Simulation summary

| Crystal | Space group | Theory | Result |
|---|---|---|---|
| V5Mo2 | C2/m | PBEsol | unit cell volume (14 atoms) 190.1 Å³ |
| Ti3VS4 | P-3m1 | r2SCAN+D4 | unit cell volume 119.9 Å³; number of atoms in the cell 8 |
| Al4IrCaSi2 | P4/mmm | HISS+SOC | unit cell volume (8 atoms) 142.4 Å³ |
| rock-salt EuTe | - | LAK | unit cell volume 297.3 Å³; number of atoms in the cell 8; volume per atom 37.16 Å³ |
| AlV2C | R-3m | rVV10 | unit cell volume (hexagonal axes) 148.4 Å³; number of atoms in the cell 12 |
| WRh3 | P63/mmc | PBE | unit cell volume (Z = 2) 114.8 Å³ |
| chalcopyrite AlAgTe2 | - | vdW-DF-cx | unit cell volume (Z = 4) 483.7 Å³; volume per atom 30.23 Å³ |
| Ni2CoTiSi8 | Cmmm | PET-OMat-S (machine-learned potential) | unit cell volume 339.8 Å³; number of formula units Z 2; volume per atom 14.16 Å³ |
| Pb2SnSiO8 | P2 | PBEsol | unit cell volume 140.1 Å³; number of formula units Z 1; volume per atom 11.67 Å³ |
| zinc-blende CdS | - | PBE+D3(BJ) | unit cell volume (Z = 4) 200.7 Å³; volume per atom 25.09 Å³ |
| Ti4CuTe8 | F-43m | PET-OMat-S (machine-learned potential) | unit cell volume 1406 Å³; number of formula units Z 4; volume per atom 27.04 Å³ |
| α-Bi2SeO5 | - | HSE06+D3(BJ) | unit cell volume (64 atoms) 994.5 Å³ |
| KAlTeSe | Fmmm | r2SCAN+rVV10 | unit cell volume 924.2 Å³; number of atoms in the cell 32; volume per atom 28.88 Å³ |
| Si8C6SnGe | Pm | PET-OMat-S (machine-learned potential) | unit cell volume 207.2 Å³; number of atoms in the cell 16; volume per atom 12.95 Å³ |
| AuLa3Ge3 | Imm2 | r2SCAN | unit cell volume 364.6 Å³; number of formula units Z 2 |
| beta-Mn-type Re2Mo3C | - | r2SCAN | unit cell volume 328.6 Å³; number of atoms in the cell 24 |